r²SCAN predicts that NiRhPt₂ in Cmmm, #65 has an E_above_hull of 1 meV/atom, a cohesion energy of 5.46 eV atom⁻¹, a density of states at the Fermi level of 0.92 per eV per atom, a bare linear specific-heat coefficient γ_b of 8.72 mJ/(mol K²), a crystallographic density D_x of 16.41 g/cc and a heat of formation with spin-orbit effects included of -0.089 eV atom⁻¹.
r²SCAN+rVV10 predicts that CsLuAgTe₃ in Cmcm, #63 has an E_above_hull of 38 meV/atom, a cohesion energy of 3.72 eV atom⁻¹, a density of states at the Fermi level of 0.38 per eV per atom, a bare linear specific-heat coefficient γ_b of 5.34 mJ/(mol K²), a crystallographic density D_x of 6.46 g/cc and a heat of formation with spin-orbit effects included of -1.049 eV atom⁻¹.
r²SCAN predicts that Ca₂PdPt₃ in R-3m, #166 has an E_above_hull of 0.0 meV/atom, a cohesion energy of 5.17 eV atom⁻¹, a density of states at the Fermi level of 0.65 per eV per atom, a bare linear specific-heat coefficient γ_b of 9.12 mJ/(mol K²), a crystallographic density D_x of 11.44 g/cc and a heat of formation with spin-orbit effects included of -0.932 eV atom⁻¹.
r²SCAN predicts that NbVNi₁₄ in P4/mmm, #123 has an E_above_hull of 34 meV/atom, a cohesion energy of 4.86 eV atom⁻¹, a density of states at the Fermi level of 0.86 per eV per atom, a bare linear specific-heat coefficient γ_b of 32.3 mJ/(mol K²) and a crystallographic density D_x of 9.10 g/cc.
r²SCAN gives CoSn4 in Ccce an E_above_hull of 87 meV/atom, a cohesion energy of 3.47 eV atom⁻¹, a density of states at the Fermi level of 0.38 per eV per atom, a bare linear specific-heat coefficient γ_b of 4.50 mJ/(mol K²), a crystallographic density D_x of 7.92 g/cc and a heat of formation with spin-orbit effects included of 0.090 eV atom⁻¹.
r²SCAN gives Co₂Rh₉Zn in P4/mmm, #123 an E_above_hull of 46 meV/atom, a cohesion energy of 5.03 eV atom⁻¹, a density of states at the Fermi level of 0.86 per eV per atom, a bare linear specific-heat coefficient γ_b of 24.5 mJ/(mol K²) and a crystallographic density D_x of 11.48 g/cc.
r²SCAN+rVV10 predicts that La₄Bi₂Te in I-42d, #122 has an E_above_hull of 47 meV/atom, a cohesion energy of 4.77 eV atom⁻¹, a density of states at the Fermi level of 0.99 per eV per atom, a bare linear specific-heat coefficient γ_b of 16.38 mJ/(mol K²), a crystallographic density D_x of 7.88 g/cc and a heat of formation with spin-orbit effects included of -1.250 eV atom⁻¹.
r²SCAN gives GdAg₂In in Fm-3m, #225 an E_above_hull of 0.0 meV/atom, a cohesion energy of 3.42 eV atom⁻¹, a density of states at the Fermi level of 0.33 per eV per atom, a bare linear specific-heat coefficient γ_b of 3.12 mJ/(mol K²) and a crystallographic density D_x of 9.47 g/cc.